First-principles data

With r²SCAN, we obtain for monoclinic NaBS4O14 in P21/c a hole mass (along [101]) of 19 m_e and a hole mass (along b) of 40 m_e.

Calculations on tetragonal ZrTi2AgC in P4/mmm with r²SCAN yield a reflectance (450 nm) of 50 %, a reflectance (550 nm) of 50 %, a reflectance (633 nm) of 52 % and a reflectance (650 nm) of 51 %.